GeOSe (P21/c, monoclinic) was studied in r²SCAN+rVV10 and r²SCAN, where its frequency of the strongest IR mode equals 792 1/cm, its IR intensity of the most intense mode equals 545 km/mol, its total infrared intensity equals 1587 km/mol and its highest LO frequency of the IR-active modes equals 926 1/cm.

Within DFT (r2SCAN), CaMnCuC (calcium manganese copper carbide) (P4/nmm, tetragonal) is found to have an average QTAIM atomic volume of Ca of 14.0 Å^3, an average QTAIM atomic volume of Mn of 9.6 Å^3, an average QTAIM atomic volume of Cu of 20.1 Å^3 and an average QTAIM atomic volume of C of 15.5 Å^3.

Within DFT (r2SCAN), Y3MgAlS7 (yttrium magnesium aluminum sulfide) (P63, hexagonal) is found to have an average Y vibrational frequency ωav of 133 1/cm, an average Mg vibrational frequency ωav of 266 1/cm, an average Al vibrational frequency ωav of 339 1/cm and an average S vibrational frequency ωav of 242 1/cm.

the Ti-Co-Sn compound Ti3Co4Sn (P4/mmm, tetragonal) was studied in DFT (r2SCAN), where its absorption cross section per unit volume of a small sphere in water from 400 to 700 nm equals 7.6 μm²/μm³ and its absorption cross section per unit volume of a small sphere in water from 700 to 1350 nm equals 3.0 μm²/μm³.

LaIrIn2Te (lanthanum iridium indium telluride) (P4/mmm, tetragonal) was studied in r²SCAN+rVV10, where its ε″ (interband, 0.5 eV) equals 3.0, its ε″ (interband, 0.75 eV) equals 2.5, its ε″ (interband, 1 eV) equals 2.2, its ε″ (interband, 1.25 eV) equals 3.4, its ε″ (interband, 1.5 eV) equals 5.7 and its ε″ (interband, 2 eV) equals 9.9.

the Fe-Pd-Cu compound FePd3Cu (Cmcm, orthorhombic) was studied in DFT (r2SCAN), where its saturation magnetization equals 0.71 T and its spin polarization P at the Fermi energy equals -40 %.

LuNbS3O (C2, monoclinic) was studied in DFT (r2SCAN), where its me* equals 1.20 m_0.

Ge0.49Te0.33Se0.18 glass was studied in DFT (r2SCAN) (remark: a learned potential made the glass), where its DC dielectric constant equals 28.302.

Within r²SCAN+rVV10, a statistically disordered mixed crystal of HfxZr1−xS2 (x = 0.257) (P-3m1, trigonal) is found to have an average Hf–S bond length of 2.54 Å and an average Zr–S bond length of 2.56 Å.

Ag2V2O7 (silver vanadium oxide) (C2/m, monoclinic) was studied in DFT (r2SCAN), where its nearest-neighbour V–O distance equals 1.68 Å and its nearest-neighbour Ag–O distance equals 2.11 Å.

CrSnRuO6 (chromium tin ruthenium oxide) (P42nm, tetragonal) was studied in r²SCAN+U, where its formation energy from the elements equals -1.8 eV/atom.

Within DFT (r2SCAN), the (100) surface of Sr2Ag2In (C2/c) (20.5 Å film) is found to have a calculated energy band gap of 0.0 eV.

Within hybrid DFT (HSE06), VSn2O6 (vanadium tin oxide) (P42/mnm, tetragonal) (remark: not the ground state) is found to have a highest spin moment of any atom of 1.003 μ_B and a median optical transition energy of 9.245 eV.

SrPtGe2Si (I4mm, tetragonal) was studied in DFT (r2SCAN), where its n(Si 3p) per atom summed over filled states equals 2.9 and its mean energy of the filled silicon 3p states measured from the Fermi level equals -3.60 eV.

Within r²SCAN+rVV10, Y4InSe3 (yttrium indium selenide) (Cmmm, orthorhombic) is found to have a density of electronic states at εF of 0.39 per eV per atom.

Li4RaB2N4 (C2/c, monoclinic) was studied in DFT (r2SCAN), where its n(B 2p) per atom summed over filled states equals 1.6, its occupied B 2p band center relative to the valence band maximum equals -3.23 eV, its n(N 2p) per atom summed over filled states equals 4.5 and its occupied N 2p band center relative to the valence band maximum equals -2.40 eV.

An As vacancy (V(As)) in HgInAsSe (R3m, rhombohedral) was studied in r²SCAN+rVV10 with HSE06 band edges (remark: further charges may be stable), where its transition level ε(3+/+) measured from the VBM equals 0.05 eV and its transition level ε(3+/+) measured down from the CBM equals 0.16 eV.

NaGeBiTe3 (P3m1, trigonal) (uniaxially strained by +1% along [0001]) was studied in DFT (PBEsol), where its hole effective mass (harmonic mean over directions) equals 0.403 m_0, its E(ε) − E(0) equals 0.304 meV per atom and its uniaxial stress σ (positive in tension) equals 0.378 GPa.

Within DFT (r2SCAN), Li7US6 (lithium uranium sulfide) (R3, rhombohedral) is found to have a U-site μ_spin magnitude (incl. SOC) of 1.08 μ_B.

Be2B2O5 (Ima2, orthorhombic) (temperature: 300) was studied in Boltzmann equation in PET-MAD, on a structure that the potential relaxed and DFT didn't, where its directionally averaged lattice contribution to the thermal conductivity at 300 K (MLFF + BTE) equals 23.06 W/m·K, its κL along the highest-κL direction (BTE, MLIP, 300 K) equals 33.87 W/m·K, its min. principal κL (300 K, BTE, MLIP) equals 11.81 W/m·K, its max/min LTC anisotropy at 300 K (MLIP-BTE) equals 2.87, its Tr(κL)/3 of the isotope-pure crystal at 300 K from the phonon Boltzmann equation with an ML interatomic potential equals 23.41 W/m·K and its mean relative phonon linewidth at 300 K (BTE, machine-learning potential) equals 0.98 %.

C12H10N2O (Pc, monoclinic) was studied in r²SCAN+rVV10, where its mh* along b equals 1.1 m_0, its effective mass of holes at 9° to the c-axis equals 3.6 m_0 and its hole eff. mass (9° from bc-plane normal) equals 9.4 m_0.

Y2MgRh4Sn3 (P-4m2) was studied in DFT (r2SCAN), where its ε″ (interband, 0.5 eV) equals 67, its ε″ (interband, 0.75 eV) equals 40, its ε″ (interband, 1 eV) equals 33, its ε″ (interband, 1.25 eV) equals 20, its ε″ (interband, 1.5 eV) equals 19 and its ε″ (interband, 2 eV) equals 15.

Fr2EuAgBr6 (francium europium silver bromide) (Fm-3m, cubic) was studied in r²SCAN+rVV10, where its Ag 4d PDOS at EF (states/eV/Ag atom) equals 0.48, its Eu 5d PDOS at EF (states/eV/Eu atom) equals 0.027, its Eu 4f PDOS at EF (states/eV/Eu atom) equals 2.25 and its Br 4p PDOS at EF (states/eV/Br atom) equals 0.21.

Within r²SCAN+rVV10, Na3Y2PuTe6 (sodium yttrium plutonium telluride) (C2/m, monoclinic) is found to have a mean atomic volume of 32 Å3/atom.